Formula & Symmetry & Theory & Result \\
\hline
Sn$_{2}$Si$_{4}$GeC & Cmm2 & PBEsol & unit cell volume 327.5 Å³; number of atoms in the cell 16 \\
Sr2CoO4 & P21 & r2SCAN & unit cell volume (Z = 2) 218.8 Å³ \\
NbSiC$_{2}$ & P6$_{3}$mc & MACE-MPA-0 (machine-learned potential) & unit cell volume 102.1 Å³; number of atoms in the cell 8 \\
plattnerite (lead(IV) oxide) & - & PBEsol & unit cell volume (Z = 2) 85.32 Å³; volume per atom 14.22 Å³ \\